crystal & symmetry & theory & result \\
\hline
Li$_4$GdOsO$_6$ & No. 5 & DFT-r2SCAN & unit cell volume (24 atoms) 252.7 Å³ \\
gadolinium oxide bromide & No. 129 & PBE+D3(BJ) & volume of the unit cell (6 atoms) 120.2 Å³ \\
ordered In$_{0.5}$Al$_{0.5}$N & No. 156 & DFT-r2SCAN & unit-cell volume (4 atoms) 51.75 Å³; volume per atom 12.94 Å³ \\
Al$_4$PtNi & No. 10 & DFT-HSE06 & volume of the conventional unit cell 84.81 Å³; number of atoms in the cell 6 \\
Ni2HfGe & Cmcm & DFT-r2SCAN & unit cell volume 224.0 Å³; number of formula units Z 4; volume per atom 14.00 Å³ \\
Ta2CoAl3 & R-3m & DFT-PBEsol & unit cell volume (hexagonal axes) 259.3 Å³; number of atoms in the cell 18 \\
TiSnO4 & Cmmm & DFT-PBE & unit cell volume (12 atoms) 139.6 Å³ \\
ZrTaSi$_3$S & No. 63 & DFT-r2SCAN & unit cell volume (Z = 4) 383.3 Å³; volume per atom 15.97 Å³ \\
Mo$_4$W$_3$Al & No. 47 & optB86b-vdW & volume of the conventional unit cell 124.8 Å³; number of formula units Z 1 \\
ordered Cd$_{0.2}$Zn$_{0.8}$Se$_{0.8}$Te$_{0.2}$ & No. 5 & SevenNet-l3i5 (machine-learned potential) & conventional cell volume 518.5 Å³; number of atoms in the cell 20 \\
BaSr$_2$MnO$_5$ & No. 140 & PBE+U & unit cell volume 572.8 Å³; number of formula units Z 4 \\
CoRu$_2$ & No. 63 & MACE-MPA-0 (machine-learned potential) & cell volume 155.9 Å³; number of atoms in the cell 12 \\
titanium(IV) oxide & No. 227 & PET-MAD-S 1.6+D3(BJ) (machine-learned potential) & unit cell volume (Z = 8) 577.5 Å³ \\
LaPd$_2$Si & No. 166 & DFT-PBEsol & volume of the unit cell (hexagonal axes) 234.8 Å³; number of atoms in the cell 12 \\
ordered CuGa$_{0.5}$Al$_{0.5}$S$_2$ & No. 82 & rMS-RPBEl & conventional cell volume 301.9 Å³; number of atoms in the cell 16 \\
D019 MoRh3 & P63/mmc & DFT-HSE06 & cell volume V 109.9 Å³; number of formula units Z 2; volume per atom 13.74 Å³ \\